[r2SCAN] monoclinic SrCaVMoO6 in C2/c: volumetric mass density = 5.25 g/cm^3, formation energy with respect to competing phases = 14 meV/atom, atomisation energy per atom = 5.96 eV atom⁻¹
[r2SCAN] cubic Y3Ni2Al6 in Im-3m: Ni–Al nearest-neighbor distance = 2.54 Å, Y–Al nearest-neighbor distance = 3.09 Å
[r2SCAN+rVV10] triclinic C10H16MoN6 in P-1: me* along a = 0.73 m_e, me* (16° from [001]) = 8.4 m_e, effective electron mass at 3° to the b* axis = 19 m_e
[PET-OMat-S+D3(BJ) (machine-learned potential)] orthorhombic ZrSnS2Se2 in Pmn21, freestanding sheet, number of layers: 1 (remark: doubtful): cleavage energy = 0.3 J/m2
[r2SCAN] tetragonal Pd2Pt9Ag in P4/mmm: shear modulus μ = 64.5 GPa, E = 178 GPa, Poisson's ratio = 0.38, volumetric mass density = 18.8 g/cm^3, modulus of hydrostatic compression = 239 GPa, Ranganathan–Ostoja-Starzewski anisotropy index = 0.59
[HSE06] cubic AlAs(110)/zinc-blende BeTe(110) heterojunction (remark: this method missed its lab check): conduction band offset Ec(AlAs) − Ec(BeTe) = -0.70 eV
[r2SCAN] hexagonal Zr5Ge3 in P63/mcm: mean Bader charge on zirconium atoms = 1.13 e, mean Bader charge on germanium atoms = -1.89 e
[SevenNet-l3i5 (machine-learned potential)] hexagonal VSb (vanadium monoantimonide) in P6/mmm: volume = 19 Å3/atom